Crystal & Symmetry & Method & Remark & Result \\
\hline
Ba3CaP2Br2 & Cm & r2SCAN+rVV10 & - & unit-cell volume (16 atoms) 548.5 Å³ \\
silver bromide & P6$_{3}$/mmc, No. 194 & r²SCAN & - & unit-cell volume 97.60 Å³; number of atoms in the cell 4 \\
rhombohedral RbLaS₂ & No. 166 & HSEsol & - & unit-cell volume (hexagonal axes, Z = 3) 434.6 Å³; volume per atom 36.22 Å³ \\
NbWS$_{2}$Se$_{2}$ & Pm, No. 6 & r2SCAN+D3(BJ) & - & unit-cell volume 240.3 Å³; number of formula units Z 2 \\
CsAg3S2 & C2/m & r2SCAN+rVV10 & - & unit-cell volume 568.8 Å³; number of formula units Z 4 \\
CsCuAs & C2/m & SevenNet-0 (machine-learned potential) & - & unit-cell volume 387.3 Å³; number of formula units Z 4 \\
Pt$_{4}$Al$_{3}$Ge & Pm, No. 6 & HSE & doubtful: it relaxed to a cell whose proportions differ from the given one's by over 8% & unit-cell volume (Z = 1) 126.4 Å³ \\
Hg$_{5}$SSe$_{2}$Te$_{2}$ & R3m, No. 160 & GGA-PBE & - & unit-cell volume (hexagonal axes, 30 atoms) 972.5 Å³ \\
HfSi$_{2}$C$_{3}$ & P3m1, No. 156 & GGA-PBE & - & unit-cell volume 147.6 Å³; number of atoms in the cell 12; volume per atom 12.30 Å³ \\
In$_{2}$AlGaN$_{3}$As & Pm, No. 6 & HSE & - & unit-cell volume 124.1 Å³; number of atoms in the cell 8 \\
copper(I) iodide & Cmcm, No. 63 & HSE06+D3 & - & unit-cell volume 218.3 Å³; number of atoms in the cell 8; volume per atom 27.29 Å³ \\
BeSiSe$_{3}$ & Cm, No. 8 & r²SCAN & - & unit-cell volume (10 atoms) 219.8 Å³ \\
wurtzite mercury selenide & - & PBE+D3(BJ) & - & unit-cell volume (Z = 2) 119.6 Å³ \\
CoAl$_{2}$F$_{9}$ & P$\bar{3}$m1, No. 164 & r2SCAN+U & - & unit-cell volume (12 atoms) 148.1 Å³ \\
CdSnSeTe & P3m1, No. 156 & r2SCAN+D3(BJ) & - & unit-cell volume 260.2 Å³; number of formula units Z 2 \\
TaNbO$_{5}$ & Pm, No. 6 & r²SCAN & - & unit-cell volume (7 atoms) 96.85 Å³ \\